Computed values

IrPdSi2 in Pmn21
functional: GGA-PBEsol
min. optical phonon freq. at Γ (imag. as negative): 94.80 cm⁻¹
dimensionless electron–phonon coupling λel-ph: 0.488
conduction-electron mean free path at 300 K: 4.803 nm

V2Mo3O14 in P3
functional: r2SCAN+rVV10
net magnetization: 0.00 Bohr magnetons per atom

NbAlN2 in P3m1
functional: PET-MAD-S 1.6 (machine-learned potential)
ΔEf: -1.14 eV/atom

intermetallic Sc2MgPd2 in P4/mbm
functional: r²SCAN
Sc 3d PDOS at EF (states/eV/Sc atom): 1.22
Pd 4d PDOS at EF (states/eV/Pd atom): 0.13